Simulation summary

Calculations on Ca₄N₂Te in Cmcm, #63 with r2SCAN shifted to the HSE06 gap yield a n∞ of 2.51, an ε∞ of 6.29, a refractive index n (λ = 589 nm) of 2.95, a static electronic birefringence of 0.032, a Δn(589 nm) of 0.367 and a direct optical absorption onset E_onset at 1 μm⁻¹ of 1.71 eV.

With rev-vdW-DF2, we obtain for MgSb₄Te₇ in P3̄m1, #164 a cell volume per atom of 31.8 Å^3/atom.

With r2SCAN+rVV10, we obtain for KCdScCl₆ in P3̄1c, #163 an average Bader volume per K atom of 21.6 Å^3, an average Bader volume per Cd atom of 15.8 Å^3, an average Bader volume per Sc atom of 9.6 Å^3 and an average Bader volume per Cl atom of 33.5 Å^3.

Calculations on Pt₃Sb in I4/mmm, #139 with r2SCAN yield a bulk resistivity times mean free path along the axis where the product is largest of 168 ×10⁻¹⁶ Ω m².

Calculations on Li2CuCo(PO4)2 in P21/m with r2SCAN+U yield a computed band gap Eg of 0.93 eV.

With HSE06+D3(BJ), we obtain for Te₄Sb₃AsBr₄ in Cm, #8 (constrained to the Te₄Sb₃AsI₄ lattice) (remark: without LO-TO splitting) an ω_max(Γ) of 214 cm^-1.

With r2SCAN+rVV10, we obtain for P63/m Nb3S4(10-10) on P63/m Nb3Se4(10-10) a work of separation of 1.83 J/m², a minimum interfacial distance of 2.58 Å and a Φ(Nb₃S₄) − Φ(Nb₃Se₄) of 0.0567 eV.

With r2SCAN, we obtain for CsAsF₄ in P2₁, #4 (remark: signs depend on the cell's orientation) a r61 of -0.27 pm/V and a r52 of -0.13 pm/V.

Calculations on Tb on Cd's site in wurtzite CdTe in P63mc with HSE06 (remark: 4f levels left out) yield a trap level Et − Ev (+/0) of 1.60 eV and a trap depth Ec − Et (+/0) of 0.01 eV.

Calculations on Sc₂AgGa₃ in P3m1, #156 (constrained to the Sc₂CuGa₃ lattice) with LDA yield an electronic DOS in a window of about ±0.2 eV centered on the Fermi energy of 0.288 states/eV per atom.

Calculations on wurtzite BP in P6₃mc, #186 ((112̄0) biaxial strain, ε∥ = +2.25%, ε⊥ = 0) with PBEsol yield a strain-induced change in total energy of 15.12 meV atom⁻¹ and a direction-averaged in-plane stress σip (positive for tension) of 9.578 GPa.

Calculations on P-3m1 Hf2N2S(0001) on C2/m As2Te3(001) with r2SCAN+rVV10 with HSE06 band edges yield a valence band lineup (Hf₂N₂S measured from As₂Te₃) of -1.07 eV and a conduction band lineup (Hf₂N₂S measured from As₂Te₃) of 0.02 eV.

With HSE06+SOC, we obtain for electron carriers in Ba₂SrMoO₆ in I4/m, #87 a thermopower at room temperature for a doping level of 1e+18 cm⁻³ of -559 uV/K, a thermopower at room temperature for a doping level of 1e+19 cm⁻³ of -362 uV/K, a thermopower at room temperature for a doping level of 1e+20 cm⁻³ of -179 uV/K and a thermopower at room temperature for a doping level of 1e+21 cm⁻³ of -62 uV/K.

Calculations on Pcca BiGaO3(100) on Cmc21 Si2N2O(110) with r2SCAN+rVV10 yield a work of separation of 2.44 J/m², a minimum interfacial distance of 1.62 Å and a potential step due to the interface dipole of -1.22 eV.

Calculations on Bi₄MgO₉ in P2/c, #13 with r2SCAN yield a bismuth 6s occupation number per atom of 1.4, a band center ε_6s − E_VBM of occupied Bi states of -8.56 eV, a bismuth 6p occupation number per atom of 1.2, a band center ε_6p − E_VBM of occupied Bi states of -3.79 eV, an oxygen 2p occupation number per atom of 5.0 and a band center ε_2p − E_VBM of occupied O states of -2.32 eV.

With r2SCAN, we obtain for Fe₂Co₂Al in R3̄m, #166 a bandwidth of hyperbolic dispersion of 0.00 eV and a ⟨ε2^inter⟩ (800–2500 nm) of 16.

With r2SCAN+rVV10, we obtain for Sb-121 Mossbauer data on SbTeSe₄ in P2/m, #10 an isomer shift (IS) at the Sb site relative to InSb of -4.29 mm/s, a nuclear quadrupole coupling constant of antimony of -0.89 mm/s, a main component Vzz of the EFG tensor at Sb of 2.02 ×10²¹ V/m² and a Sb quadrupolar asymmetry parameter ηQ of 0.63.

With r2SCAN, we obtain for Mg4In10Ga in I4/m a formation energy of -0.01 eV/atom.

Calculations on C₁₀H₇BF₂N₂O₂ in P1̄, #2 with r2SCAN+rVV10 yield a m*h (4° off [11̄0]) of 2.0 m0 and a m*h (18° off [110]) of 20 m0.

With r2SCAN, we obtain for CoNi2Sb6 in P-31m an abs(CQ) for Ni of 4.58 MHz, a frequency of the uppermost Ni NQR line of 2.29 MHz, a main component Vzz of the EFG tensor at Sb of 19.6 ×10²¹ V/m², a Sb quadrupolar asymmetry parameter ηQ of 0.40, an abs(CQ) for Sb of 257 MHz and a frequency of the uppermost Sb NQR line of 75.0 MHz.

Calculations on CaAgIn2 in Cmcm with r2SCAN yield an elastic stiffness C44 of 38.0 GPa, an elastic stiffness C55 of 45.1 GPa and an elastic stiffness C66 of 19.2 GPa.

With r2SCAN, we obtain for SrMgF₄ in I4₁/a, #88 an in-plane electron effective mass m*ab of 0.54 m0 and an electron effective mass along c of 0.55 m0.

Calculations on Sr₃Zn₂P₄ in C2/m, #12 with r2SCAN+SOC (remark: The undoped crystal's own electrons and holes change the coefficient by 10 μV/K or more up to 10²⁰ per cm³ at 300 K, up to 10²⁰ at 600 K and up to 10²⁰ at 900 K, and the second set's often at heavier doping and lower temperature too. Those values, of which some even have their sign reversed, hang on the overlap, and on giving electrons and holes the same relaxation time. r2SCAN can close a real gap. HSE06 gives these bands a gap of 0.26 eV) yield an intrinsic σ/τ along the most conductive axis at room temperature of 9.8 ×10¹⁸ per Ω m s, an intrinsic σ/τ along the most conductive axis at 600 K of 15 ×10¹⁸ per Ω m s, an intrinsic σ/τ along the most conductive axis at 900 K of 20 ×10¹⁸ per Ω m s, a second-highest principal conductivity over scattering time at room temperature without doping of 9.3 ×10¹⁸ per Ω m s, a second-highest principal conductivity over scattering time at 600 K without doping of 14 ×10¹⁸ per Ω m s and a second-highest principal conductivity over scattering time at 900 K without doping of 19 ×10¹⁸ per Ω m s.

Calculations on a (211)-oriented Pt₆GeSi surface in I4̄2m, #121 with r2SCAN yield a specific surface energy of 1.51 J/m².